Computed values

Calculations on S1 Se1 Zn2 [No. 115] with PBEsol, with the gap widened to HSE06's yield a high-frequency dielectric constant with the band gap corrected to the HSE06 value of 5.7 and a static relative permittivity εr with the bandgap opened to match HSE06 of 9.1. With PBEsol, with the gap widened to HSE06's, we obtain for zinc blende ZnS [No. 216] a high-frequency dielectric constant with the band gap corrected to the HSE06 value of 5.2 and a static relative permittivity εr with the bandgap opened to match HSE06 of 8.4.